Simulation summary

rubidium sodium rhenium oxide (Rb2Na3ReO6) (C2/m), Na_Rb center by DD-RSH-CAM -> (+2/+1) defect level above the top of the valence band 2.34 eV, (+2/+1) defect level below the bottom of the conduction band 2.88 eV, (+1/0) defect level above the top of the valence band 2.70 eV, (+1/0) defect level below the bottom of the conduction band 2.52 eV, (0/-1) defect level above the top of the valence band 4.49 eV, (0/-1) defect level below the bottom of the conduction band 0.73 eV